First-principles data

DFT-r2SCAN run on Al5Nb2Zr [No. 139] finished: electric field gradient V_zz at Zr = 0.28 ×10²¹ V/m², (V_xx − V_yy)/V_zz at the Zr site = 0.00, magnitude of the Zr quadrupole coupling constant = 1.17 MHz, frequency of the uppermost Zr NQR line = 0.351 MHz, electric field gradient V_zz at Nb = 4.50 ×10²¹ V/m², (V_xx − V_yy)/V_zz at the Nb site = 0.00
r²SCAN+rVV10 run on HgAg2SiTeS3 [No. 8] finished: electric field gradient V_zz at Ag = 6.51 ×10²¹ V/m², (V_xx − V_yy)/V_zz at the Ag site = 0.85, electric field gradient V_zz at Si = 1.27 ×10²¹ V/m², electric field gradient V_zz at Te = -46.3 ×10²¹ V/m², (V_xx − V_yy)/V_zz at the Te site = 0.50
DFT-r2SCAN run on tribarium tungstate [No. 225] finished: Bader partial charge averaged over Ba sites = 1.60 e, Bader partial charge averaged over W sites = 3.17 e, Bader partial charge averaged over O sites = -1.33 e
DFT-r2SCAN run on Bi3CoMn [No. 65] finished: ρ_calc = 9.962 g/cm³, nearest-neighbor distance averaged over all atoms = 2.699 Å, unit-cell parameter a = 8.750 Å, b = 14.05 Å, unit cell dimension c = 4.018 Å, mean distance d_avg of the 9 nearest atoms from the Co site = 2.718 Å
DFT-HSE06 run on CuGaS2O8 [No. 12] finished: high-frequency dielectric constant ε_∞ = 2.65, refractive index n = 1.63, n_max − n_min = 0.051, sub-gap reflectivity R = 0.057, clamped-ion polarisability = 12.8 Å³ per formula unit
DFT-r2SCAN run on GaInCoLa2 [No. 123] finished: spectral extent of optical hyperbolicity = 0.00 eV, mean imaginary dielectric constant ε₂ due to interband transitions at wavelengths of 800 to 2500 nm = 45
r²SCAN+rVV10 with HSE06 band edges run on Ba2AgSb [Fm-3m], C on Sb's site finished: acceptor ionization energy (1-/0) = 0.19 eV, acceptor level (1-/0) below E_c = 0.28 eV
DFT-r2SCAN run on In5Co2Zr4 [No. 10], (100)-oriented surface, outermost layer In, subsurface In and In and, on the other side, outermost layer Zr, subsurface Zr and In finished: avg. surface energy γ_s = 1.29 J/m^2, half the trace of the mean surface stress tensor (tensile positive) = 1.2 N/m